compound	theory	remark	κph at room temperature [W/m-K]
amorphous B16Cr6Fe72Si6	r2SCAN meta-GGA	a learned potential made the glass; this method failed its lab check	0.93